DFT results

At the PET-MAD-S 1.6 (machine-learned potential) level, TaNb5P6 in Imm2 shows a cell volume of 382.6 Å³ and a number of atoms in the cell of 24.
At the MACE-MPA-0 (machine-learned potential) level, SnSi5 in Imm2 shows a cell volume of 273.1 Å³, a number of formula units Z of 2 and a volume per atom of 22.76 Å³.
According to r2SCAN, Ba3Ir2O7 in I4/mmm has a volume of the unit cell of 345.8 Å³ and a number of formula units Z of 2.
At the LDA level, MgAl2Se2S2 in P2 shows a unit cell volume (7 atoms) of 157.4 Å³.
According to r2SCAN, La2Al2Se3S in Pm has a volume of the unit cell (8 atoms) of 190.2 Å³.
According to r2SCAN+rVV10, VO(AsO4) in P4/n has a conventional cell volume of 163.9 Å³, a number of atoms in the cell of 14 and a volume per atom of 11.71 Å³.
At the HSE06+D3(BJ) level, BiSbTe2S in P2/m shows a unit cell volume of 285.9 Å³ and a number of atoms in the cell of 10.
According to r2SCAN, Sr3In2Sn in Cmmm has a volume of the unit cell of 399.2 Å³, a number of formula units Z of 2 and a volume per atom of 33.27 Å³.